Simulation summary

DFT (r2SCAN) run on AuTiS2 (R-3m) finished: interband contribution to ε2 at 3 eV = 5.2, interband contribution to ε2 at 5 eV = 9.3
DFT (r2SCAN) run on CaAu2AlSi (I-4m2) finished: interband contribution to ε2 at 0.5 eV = 44, interband contribution to ε2 at 0.75 eV = 17, interband contribution to ε2 at 1 eV = 17, interband contribution to ε2 at 1.25 eV = 20, interband contribution to ε2 at 1.5 eV = 26, interband contribution to ε2 at 2 eV = 19
DFT (r2SCAN) run on NdNi4B (P6/mmm) finished: interband contribution to ε2 at 0.5 eV = 70, interband contribution to ε2 at 0.75 eV = 56, interband contribution to ε2 at 1 eV = 44, interband contribution to ε2 at 1.25 eV = 32, interband contribution to ε2 at 1.5 eV = 30, interband contribution to ε2 at 2 eV = 25
DFT (r2SCAN) run on Sc3PdPt2In3 (P-62m) finished: interband contribution to ε2 at 0.5 eV = 21, interband contribution to ε2 at 0.75 eV = 22, interband contribution to ε2 at 1 eV = 24, interband contribution to ε2 at 1.25 eV = 29, interband contribution to ε2 at 1.5 eV = 22, interband contribution to ε2 at 2 eV = 27
DFT (r2SCAN) run on Cu7Ag (Cmmm) finished: interband contribution to ε2 at 0.5 eV = 6.4, interband contribution to ε2 at 0.75 eV = 1.9, interband contribution to ε2 at 1 eV = 0.84, interband contribution to ε2 at 1.25 eV = 0.43, interband contribution to ε2 at 1.5 eV = 0.29, interband contribution to ε2 at 2 eV = 6.9
DFT (r2SCAN) run on Ca2ZrPd9 (P4/mmm) finished: interband contribution to ε2 at 0.5 eV = 52, interband contribution to ε2 at 0.75 eV = 22, interband contribution to ε2 at 1 eV = 14, interband contribution to ε2 at 1.25 eV = 17, interband contribution to ε2 at 1.5 eV = 16, interband contribution to ε2 at 2 eV = 26
DFT (r2SCAN) run on SrRhIrB2 (I-4m2) finished: interband contribution to ε2 at 3 eV = 7.7, interband contribution to ε2 at 5 eV = 6.8
DFT (r2SCAN) run on YPtCu (P-6m2) finished: interband contribution to ε2 at 3 eV = 14, interband contribution to ε2 at 5 eV = 7.2
DFT (r2SCAN) run on Ac2Ni2In (Cmmm) finished: interband contribution to ε2 at 3 eV = 13, interband contribution to ε2 at 5 eV = 5.0
DFT (r2SCAN) run on Y2Ni5B4 (C2/m) finished: interband contribution to ε2 at 3 eV = 12, interband contribution to ε2 at 5 eV = 6.9
DFT (r2SCAN) run on SrCaPt2 (P-6m2) finished: interband contribution to ε2 at 0.5 eV = 25, interband contribution to ε2 at 0.75 eV = 8.1, interband contribution to ε2 at 1 eV = 6.2, interband contribution to ε2 at 1.25 eV = 5.6, interband contribution to ε2 at 1.5 eV = 5.7, interband contribution to ε2 at 2 eV = 4.5
DFT (r2SCAN) run on Ba2NiIr3Sn4 (P-4m2) finished: interband contribution to ε2 at 3 eV = 7.0, interband contribution to ε2 at 5 eV = 7.7